Simulation summary

BaAuBi (P63/mmc) by r²SCAN+rVV10 => ε′(633 nm) 8.2, imaginary relative permittivity (2nk) at 633 nm 28
orthorhombic Nb2TiN3 (Immm, no. 71), +3% isotropic strain within the (100) plane by r²SCAN+D3(BJ) => average volume per atom 10.6 Å³ per atom
monoclinic CsLiCeCl5 (C2/c, no. 15) by r²SCAN+U => mean Bader charge on cesium atoms 0.89 e, mean Bader charge on lithium atoms 0.91 e, mean Bader charge on cerium atoms 2.11 e, mean Bader charge on chlorine atoms -0.78 e
trigonal Sr3TeSe2 (P-3m1, no. 164), absolute temperature 300 K by r²SCAN+rVV10 => 3rd-order/2nd-order force ratio in percent for thermal displacements with classical statistics 20, 100 × τ_4ph⁻¹/τ_total⁻¹ for heat-carrying modes 16, percentage of lattice thermal conductivity from wave-like tunnelling 2
orthorhombic Ba4AgGe3 (Pmm2, no. 25) by r2SCAN => enthalpy of formation -0.56 eV/atom
tetragonal FeNi4Zn3 (P4/mmm, no. 123) by HSE06 (remark: doubtful: it relaxed to a cell whose proportions differ from the given one's by over 8%) => compression modulus 143 GPa
tetragonal SrZn11 (I41/amd, no. 141) by r2SCAN => mean Bader charge on strontium atoms 1.33 e, mean Bader charge on zinc atoms -0.12 e
AgAlSiTe4 (I-4) by HSE06+SOC => undoped a-axis Seebeck coefficient at 900 K -33 uV/K, intrinsic c-axis thermopower at 900 K -334 uV/K
rhombohedral CsAlH (R-3m, no. 166) by r²SCAN+rVV10 => conduction-band effective mass 0.04 m₀
rhombohedral Ni4Al3Si (R3, no. 146) by r2SCAN => unscreened Drude plasma energy 4.13 eV, lowest principal unscreened plasma frequency 4.05 eV, lowest plasmon energy ħω_pl 19.70 eV, fraction of incident sunlight absorbed by an opaque specimen 48 %, fraction of daylight transmitted by a 10-nm-thick film 22 %, hyperbolic bandwidth 0.00 eV
SrZn4 (Cmcm) by r2SCAN => ε′(633 nm) -13, imaginary relative permittivity (2nk) at 633 nm 15
monoclinic C4H5ClN2O4 (P21/c, no. 14), at 1.5 GPa by HSE06+D3 => calculated band gap 4.78 eV
BaV4O9 (P2/c) by r²SCAN+U => calculated minimum vertical gap between the valence and conduction bands 1.14 eV
monoclinic CuMgInTe3 (Cc, no. 9), temperature: 300, grain: 20, mass of: Mg, mass: 89.0 by Boltzmann equation in r²SCAN, with Mg's mass set to 89 => mean LTC at 300 K and 20 nm grain size from BTE calculations with the r2SCAN meta-GGA after changing one element's atomic mass 1.40 W/m-K
monoclinic Zr8AgAl2Bi4N4 (Pm, no. 6) by r2SCAN => average volume per atom 19.5 Å³ per atom
hexagonal SrPd3Zn2 (P6/mmm, no. 191) by r2SCAN => average volume per atom 18.3 Å³ per atom
cubic CuAgZn2 (Fm-3m, no. 225) by r2SCAN => lowest principal value of ρ_e-ph at 300 K from the r2SCAN functional 7.97 μΩ cm, maximum-to-minimum directional resistivity ratio from the r²SCAN functional 1.00, r2SCAN electron-phonon resistivity at 77 K in the Ziman approximation 1.79 μΩ cm, temperature coefficient of resistivity (TCR) due to electron-phonon scattering at 300 K, calculated with r2SCAN 0.341 % per K, electron momentum relaxation time at 300 K (Drude model) 6.45 fs, r2SCAN plasma frequency 9.76 eV
triclinic CrZr30TiO15N33 (P1, no. 1), neutral nitrogen vacancy, N-rich chemical potentials by r2SCAN => energy of formation 0.27 eV
monoclinic Ti2Nb2In (C2/m, no. 12) by r2SCAN => electric field gradient V_zz at Ti 1.72 ×10²¹ V/m², electric field gradient asymmetry η at the titanium nucleus 0.71, abs(C_Q) for Ti 10.2 MHz, highest zero-field quadrupole resonance frequency of the Ti nuclei 2.08 MHz, electric field gradient V_zz at Nb 6.54 ×10²¹ V/m², electric field gradient asymmetry η at the niobium nucleus 0.32
tetragonal TaNi2Pd (I4/mmm, no. 139) by r2SCAN => modulus of rigidity (G) 94.8 GPa, elastic modulus (E) 251 GPa, Poisson ratio (ν) 0.32, mass density 12.8 g/cm³, K 236 GPa, universal anisotropy factor A_U 0.58
BiScO3/SrHfO3 on PbZr0.5Sn0.5O3(001) by a dielectric-dependent hybrid+SOC => valence band step from SrHfO3 to BiScO3 1.096 eV, calculated bandgap of BiScO3 3.432 eV, calculated bandgap of SrHfO3 6.433 eV
Na2AgPbF6 (R3) by r2SCAN => d_NN(Na–F) 2.26 Å, d_NN(Pb–F) 2.30 Å, d_NN(Ag–F) 2.33 Å
orthorhombic Na7NbP4 (Pmn21, no. 31) by r2SCAN => mean atoms-in-molecules (AIM) basin volume for Na 10.3 Å^3, mean atoms-in-molecules (AIM) basin volume for Nb 16.5 Å^3, mean atoms-in-molecules (AIM) basin volume for P 44.4 Å^3
triclinic C10H10HgI2N4 (P-1, no. 2) by r²SCAN+rVV10 => energy separation ΔE to the next valence band 0.01 eV
YScPd2Ga2 (P-3m1), (11-20) surface, 8.8 Å film by HSE06 => calculated band gap 0.00 eV
orthorhombic RbTlMgF6 (Imma, no. 74) by r2SCAN => electron mass parallel to the b-axis 0.74 m₀, effective electron mass in the a direction 1.0 m₀, m_e* along c 1.1 m₀
tetragonal SrCu4Zn4 (I4/m, no. 87) by r2SCAN => enthalpy of formation -0.13 eV/atom
monoclinic C3H14Cl5N (Cc, no. 9) by r²SCAN+rVV10 => elastic tensor component C11 17.1 GPa, elastic tensor component C12 5.8 GPa, elastic tensor component C13 5.3 GPa, elastic tensor component C22 14.4 GPa, elastic tensor component C23 6.2 GPa, elastic tensor component C33 17.3 GPa
skippenite (Bi2TeSe2), absolute temperature 300 K by r²SCAN+rVV10 => lattice thermal conductivity 1.7 W/m-K, κ_L (isotopically pure) 1.7 W/m-K, lattice thermal conductivity including grain-boundary scattering (100 nm grains) 1.3 W/m-K, lattice thermal diffusivity α_L 1.3 mm²/s, constant-volume heat capacity 1.31 MJ/(m³ K), anharmonic phonon linewidth as a percentage of phonon frequency (weighted by heat capacity) 3.4; vs measured: thermal conductivity = 1.45 W/(m K) (n-type)
monoclinic La5Zr2S12 (C2/m, no. 12) by r²SCAN+rVV10 => mean atoms-in-molecules (AIM) basin volume for La 21.4 Å^3, mean atoms-in-molecules (AIM) basin volume for Zr 12.1 Å^3, mean atoms-in-molecules (AIM) basin volume for S 30.8 Å^3
tetragonal Pd4Au3In (I4/mmm, no. 139) by PBEsol+SOC => ω_p 4.0 eV, ⟨v_F²⟩^(1/2) 0.72 ×10⁶ m/s, spin-summed density of states at the Fermi energy 0.18 per eV per atom, electron–phonon coupling constant λ 0.08, transport electron-phonon coupling constant 0.07, λ_tr-weighted median phonon energy 12 meV
Ho2WO6 (P2/c) by r2SCAN => modulus of rigidity (G) 84 GPa, elastic modulus (E) 218 GPa